First-principles data

Task: estimate the r²SCAN+rVV10 result for ZnLa5Te4 in No. 87.
Answer: worst-axis resistivity scaling figure of merit ρ_0 × λ 49.5 ×10⁻¹⁶ Ω m²

Q: What does r2SCAN give for CoMoP2 in No. 194?
A: The resistivity temperature coefficient α at 300 K is 0.39 % per K, the specific electrical resistance at 77 K is 3.4 uOhm cm, the ρ_wire (8 nm, 300 K, best of three axes) is 31 uOhm cm, the current-weighted average electron MFP ⟨ℓ⟩ at 300 K is 5.0 nm, the Drude relaxation time at 300 K is 9.1 fs and the electronic contribution to the thermal conductivity at 300 K (Wiedemann–Franz law) is 27 W/mK.

Q: What does r²SCAN+U give for PuPtRa2O6 in No. 225?
A: The magnetic moment is 0.40 μB/atom.

Task: estimate the r2SCAN result for Ti2NaN3 in No. 63.
Answer: mean atoms-in-molecules (AIM) charge on Na 0.84 e, mean atoms-in-molecules (AIM) charge on Ti 2.03 e and mean atoms-in-molecules (AIM) charge on N -1.63 e

Q: What does r2SCAN give for CdCu2Yb5 in No. 140?
A: The bulk modulus K is 39 GPa.

Q: What does r²SCAN+rVV10 give for Sc3SbTe3 in Pm-3m?
A: The mass density is 5.41 g/cc, the E_compound − E_competing phases is 107 meV/atom, the cohesive energy per atom is 4.52 eV per atom and the total DOS at the Fermi energy is 0.21 per eV per atom.

Task: estimate the r²SCAN+rVV10 result for Fr2NaInBr6 in Fm-3m.
Answer: DOS effective mass m_d* of the conduction band 0.35 m_0, electron effective density of states (Nc) at 300 K 5.2e+18 cm^-3, energy of the next conduction band above the lowest one 2.94 eV, m_h 1.9 m_0, DOS effective mass m*_DOS (holes) 7.2 m_0 and N_V (300 K) 4.8e+20 cm^-3

Q: What does r2SCAN give for a (001) slab of AgLaCaSeS2 in No. 62?
A: The surface ionization energy is 4.41 eV.

Q: What does r2SCAN give for V10Si3O16 in R-3m?
A: The cell volume per atom is 10.0 Å³/atom.

Q: What does r²SCAN+rVV10 give for Zn3RhAs3 in No. 1?
A: The cell volume per atom is 18.7 Å³/atom.

Q: What does r2SCAN give for AlInAu6Sr2 in No. 12?
A: The Au–Al nearest-neighbor distance is 2.55 Å, the Au–In nearest-neighbor distance is 2.76 Å and the Sr–Au nearest-neighbor distance is 3.27 Å.

Task: estimate the r2SCAN result for the (110) surface of TiRuSi in Ima2 (ending in half a plane of Ru over Ti).
Answer: work function Φ 3.86 eV